Calculated properties

Within r2SCAN + SOC, conduction electrons in LaOS (Cmce, orthorhombic) is found to have a Seebeck coefficient (1e+18 cm⁻³ doping, 300 K) of -694 μV/K, a Seebeck coefficient (1e+19 cm⁻³ doping, 300 K) of -496 μV/K, a Seebeck coefficient (1e+20 cm⁻³ doping, 300 K) of -302 μV/K and a Seebeck coefficient (1e+21 cm⁻³ doping, 300 K) of -128 μV/K.